Computed values

Crystal  lab value  Functional  Remark  Result
Im-3m Mo(100) on P-6m2 WN(10-10)  -  r2SCAN+rVV10  -  ideal work of separation 3.81 J m-2; shortest nearest-neighbor distance across the interface 2.04 Å; contact potential difference V_CPD -1.23 eV
cubic AlAs (110) on top of cubic FeSi (110)  -  r2SCAN+rVV10  -  ideal work of separation 1.87 J m-2; shortest nearest-neighbor distance across the interface 2.30 Å; interface dipole barrier -0.96 eV
α-Ti3AlC2 (0001) on top of trigonal CaMg2Bi2 (0001)  -  r2SCAN+rVV10  this method failed a lab check: work of separation  ideal work of separation 2.20 J m-2
cubic InAs (110) on top of orthorhombic LaYO3 (001)  -  r2SCAN+rVV10  -  ideal work of separation 1.32 J m-2; shortest nearest-neighbor distance across the interface 2.16 Å
orthorhombic LaCrO3 (001) on top of rhombohedral LaAlO3 (10-14)  -  r2SCAN+rVV10  -  ideal work of separation 3.87 J m-2; shortest nearest-neighbor distance across the interface 1.89 Å; interface dipole barrier -0.122 eV
R-3m RbLaO2(10-14) on I-42d CuAlS2(110)  -  r2SCAN+rVV10  -  ideal work of separation 0.969 J m-2; shortest nearest-neighbor distance across the interface 1.72 Å; interface dipole barrier -2.86 eV
Cr (110)/corundum-structured Al2O3 (0001)  Cr on Al2O3: work of adhesion = 2.02 J/m² (single crystal, (0001) face, liquid metal)  r2SCAN+rVV10  this method failed a lab check: a work of adhesion's change between two substrates  ideal work of separation 1.47 J m-2; W_ad (capped at 2γ_metal) 1.47 J m-2; contact angle 122 °
cubic Fe3O4 (111) on top of hexagonal Ti (0001)  -  r2SCAN+rVV10  -  ideal work of separation 3.49 J m-2; shortest nearest-neighbor distance across the interface 1.89 Å
cubic PbS (100) on top of zircon-type NbBO4 (110)  -  r2SCAN+rVV10  -  ideal work of separation 0.303 J m-2; shortest nearest-neighbor distance across the interface 2.84 Å; interface dipole barrier -1.17 eV
cubic RbI (110) on top of rhombohedral RbHoSe2 (10-14)  -  r2SCAN+rVV10  -  ideal work of separation 0.271 J m-2; shortest nearest-neighbor distance across the interface 3.27 Å; interface dipole barrier -0.100 eV
R3m GeTe(11-20) on Pca21 ZrO2(110)  -  r2SCAN+rVV10  -  ideal work of separation 0.762 J m-2; shortest nearest-neighbor distance across the interface 1.89 Å; interface dipole barrier 1.74 eV
monoclinic ZnWO4 (010) on top of tetragonal SnO2 (100)  -  r2SCAN+rVV10  -  ideal work of separation 0.609 J m-2; shortest nearest-neighbor distance across the interface 1.97 Å; interface dipole barrier -0.976 eV
cubic MgSe2 (100) on top of cubic SnTe (100)  -  r2SCAN+rVV10  -  ideal work of separation 0.56 J m-2; shortest nearest-neighbor distance across the interface 2.88 Å; interface dipole barrier 0.20 eV
Fm-3m Rb2Se(110) on Fd-3m MgAl2O4(110)  -  r2SCAN+rVV10  -  ideal work of separation 0.856 J m-2; shortest nearest-neighbor distance across the interface 2.55 Å; interface dipole barrier -2.29 eV
monoclinic Zn3Mo2O9 (001) on top of orthorhombic GeSe (100)  -  r2SCAN+rVV10  -  ideal work of separation 0.338 J m-2; shortest nearest-neighbor distance across the interface 2.32 Å; interface dipole barrier -0.0918 eV
cubic SrO (100) on top of monoclinic Al2O3 (100)  -  r2SCAN+rVV10  -  ideal work of separation 0.783 J m-2; shortest nearest-neighbor distance across the interface 1.90 Å; interface dipole barrier -2.10 eV
Imma Zn2SnO4(101) [spinel (111)] on F-43m SiC(111)A, fit 4  -  r2SCAN+rVV10  -  ideal work of separation 5.15 J m-2; shortest nearest-neighbor distance across the interface 1.71 Å
tetragonal AgAlSe2 (101) on top of cubic GeTe (100)  -  r2SCAN+rVV10  -  ideal work of separation 0.42 J m-2; shortest nearest-neighbor distance across the interface 2.56 Å; interface dipole barrier 0.72 eV
Ba (110)/Sr-terminated SrHfO3 (010)  -  r2SCAN+rVV10  this method failed a lab check: a work of adhesion's change between two substrates  ideal work of separation 0.89 J m-2; W_ad (capped at 2γ_metal) 0.80 J m-2; contact angle 0 °
hexagonal CdS (11-20) on top of orthorhombic Y3TaO7 (110)  -  r2SCAN+rVV10  -  ideal work of separation 1.01 J m-2; shortest nearest-neighbor distance across the interface 2.19 Å; interface dipole barrier 0.70 eV
cubic ScPt3 (100) on top of orthorhombic BaTiO3 (100)  -  r2SCAN+rVV10  this method failed a lab check: work of separation  ideal work of separation 2.24 J m-2
Fm-3m YSe(100) on R-3m MgCN2(01-12)  -  r2SCAN+rVV10  this method failed a lab check: work of separation  ideal work of separation 0.538 J m-2
cubic CaS (100) on top of tetragonal Th2N2Te (101), fit 2  -  r2SCAN+rVV10  -  ideal work of separation 0.800 J m-2; shortest nearest-neighbor distance across the interface 2.47 Å; interface dipole barrier 0.873 eV
Cmc21 Ca3Ti2O7(100) on Cm InGa3N4(010) [wurtzite (11-20)]  -  r2SCAN+rVV10  -  ideal work of separation 2.27 J m-2; shortest nearest-neighbor distance across the interface 2.02 Å; interface dipole barrier -3.19 eV